Computed values

| Compound | Space group | Theory | ε1 at 633 nm | Imaginary relative permittivity (2nk) at 633 nm |
|---|---|---|---|---|
| Ba₂Cu₂As₃ | Cmcm | r2SCAN+rVV10 | 9.1 | 9.0 |
| LaAuN | P4/nmm | DFT-r2SCAN | 6.0 | 10 |
| TiCoNi2 | P4/mmm | DFT-r2SCAN | 4.2 | 61 |
| Au₈Ga₃ | Cmmm | DFT-r2SCAN | -21 | 10 |
| ScRhAuZn | I-4m2 | DFT-r2SCAN | 0.68 | 18 |
| CoNiRh₄Ga₂ | P4/mmm | DFT-r2SCAN | 3.9 | 30 |
| Nb₂PtAu | Cmmm | DFT-r2SCAN | -11 | 24 |
| Y₃AuAl₃Sn₂ | P-62m | DFT-r2SCAN | 4.8 | 22 |
| Sc₁₂Co₆Bi | Im-3 | DFT-r2SCAN | 5.5 | 25 |
| Ca₃MgZn₃ | P2₁/m | DFT-r2SCAN | -12 | 8.6 |
| La₂Pd₃Al₂ | Cmcm | DFT-r2SCAN | -1.1 | 15 |
| La₂RuRhP₂O₂ | P-4m2 | DFT-r2SCAN | 10 | 12 |
| Sc₂PtCuGa₄ | Amm2 | DFT-r2SCAN | 3.4 | 24 |
| Ta₃Nb₂Ru | Imma | DFT-r2SCAN | -2.3 | 25 |
| Sc3P2S | Immm | DFT-r2SCAN | 7.4 | 6.8 |
| MgNbB4 | P6/mmm | DFT-r2SCAN | 0.64 | 19 |
| YPtP | P6₃/mmc | DFT-r2SCAN | 0.29 | 9.1 |
| WIrP | Pnma | DFT-r2SCAN | 18 | 28 |
| Sc₄PbC₂Bi | P-6m2 | DFT-r2SCAN | 0.88 | 18 |
| Mg₂HfTi | R3m | DFT-r2SCAN | -14 | 34 |
| La₃SbPO | P2₁/m | r2SCAN+rVV10 | 7.7 | 5.5 |
| ErIrSn | P-62m | DFT-r2SCAN | 6.5 | 12 |
| Sr₅AgGa₂ | I4/mcm | DFT-r2SCAN | -5.5 | 14 |
| Cr₂MnRu | Pmmm | DFT-r2SCAN | 6.8 | 25 |
| Ta₃BC₂ | I4/mmm | DFT-r2SCAN | 3.7 | 8.7 |
| ZrRhPd | Cm | DFT-r2SCAN | 6.8 | 26 |
| BaMgZn2Al | I-4m2 | DFT-r2SCAN | -1.3 | 22 |
| Li₂ZrP₂ | P-3m1 | DFT-r2SCAN | 5.8 | 18 |
| Ba₄SI₄ | C2/m | r2SCAN+rVV10 | 1.0 | 1.0 |
| wilkmanite (Ni₃Se₄) | C2/m | DFT-r2SCAN | -8.9 | 19 |
| HfCu₂ | I4/mmm | DFT-r2SCAN | 6.0 | 24 |
| Au₃AlBi₂ | Pm | DFT-r2SCAN | -19 | 33 |